Calculated properties

r2SCAN+rVV10 predicts that RbCu2BrCl2 (P21/m, No. 11) has a Rb-site V_zz of 2.28 ×10²¹ V/m², a quadrupole asymmetry parameter for rubidium of 0.29, a Rb quadrupolar coupling magnitude of 7.35 MHz, a max. NQR freq. (Rb) of 3.72 MHz, a Cu-site V_zz of -3.03 ×10²¹ V/m² and a quadrupole asymmetry parameter for copper of 0.85. DFT (LDA) predicts that TmNi2OsBe2 (Cmmm) has a modulus of elasticity in shear of 90 GPa and a Young's modulus of elasticity of 233 GPa. DFT-HSE06 predicts that Cs6Au2IBr3 (C2, No. 5) (remark: doubtful: it includes the strain energy of another functional's geometry) has a heat of formation of -1.36 eV/atom. DFT-r2SCAN predicts that intermetallic V2WRu5 (Pbam, No. 55) has a V-site V_zz of 1.99 ×10²¹ V/m², a quadrupole asymmetry parameter for vanadium of 0.68, a V quadrupolar coupling magnitude of 2.50 MHz, a max. NQR freq. (V) of 0.510 MHz, a W-site V_zz of 10.7 ×10²¹ V/m² and a quadrupole asymmetry parameter for tungsten of 0.16. DFT-r2SCAN gives intermetallic NbV2Mo2 (R-3m, No. 166) a modulus of elasticity in shear of 74.9 GPa, a Young's modulus of elasticity of 202 GPa, a Poisson ratio (ν) of 0.35, a density of 8.50 g/cm³, a K of 217 GPa and an A_U of 0.78. DFT-r2SCAN gives intermetallic Y2Ni2Cu3 (C2/m, No. 12) a ⟨V_Bader⟩(Y) of 15.2 Å3, a ⟨V_Bader⟩(Ni) of 16.2 Å3 and a ⟨V_Bader⟩(Cu) of 16.5 Å3. DFT-r2SCAN predicts that the barium platinum oxide Ba4Pt6O19 (I23, No. 197) has a net magnetic moment μ of 0.00 μ_B/atom. DFT-r2SCAN gives intermetallic Y4MgAg2Zn (R-3m, No. 166) a compression modulus of 61 GPa. DFT-r2SCAN predicts that the tungsten nitride WN2 (Fd-3m, No. 227) has a maximum Pockels coefficient r_max of 0.00 pm/V, a maximum n³r of 0.00 pm/V and a largest electro-optic n³r normalised to the permittivity along the field of 0.00 pm/V. DFT-HSE06 predicts that CoAs2O4 (P42/m, No. 84) has a theoretical smallest direct band-gap energy E_g,dir of 3.79 eV. DFT-r2SCAN gives the hafnium ruthenium antimonide Hf2Ru3Sb2 (R3m, No. 160) an electron occupation of the 5p subshell per antimony atom of 3.3 and an occupied Sb 5p band center relative to the valence band maximum of -4.60 eV. r2SCAN+rVV10 gives K10Se4S (I4/m, No. 87) an average partial charge on potassium by Bader partitioning of 0.77 e, an average partial charge on selenium by Bader partitioning of -1.54 e and an average partial charge on sulfur by Bader partitioning of -1.56 e. PET-OMAD-S (machine-learned potential) gives InGa2As3 (P63mc) an average volume per atom of 24.6 A^3/atom. r2SCAN shifted to the HSE06 gap predicts that Ba3Ir2H12 (P-3m1) has an energy at which direct absorption first reaches 1 per micrometre of 4.53 eV, a theoretical absorption onset relative to the band gap of 0.13 eV, an energy at which direct absorption first reaches 10 per micrometre of 5.17 eV, a linear absorption coefficient (direct transitions, 589 nm) of 0.00 per μm and a maximum theoretical PV efficiency for a 0.5-micrometer-thick absorber (direct absorption only) of 0.0 %. DFT-HSE06 predicts that the plutonium iridium silicide PuIr2Si2 (P4/nmm, No. 129) (remark: not the ground state) has a theoretical E_g of 0.00 eV. DFT-r2SCAN gives the (0001) surface of Hf5S8 (R-3m) (ending in half a plane of Hf over 4 S) a work function φ of 3.55 eV.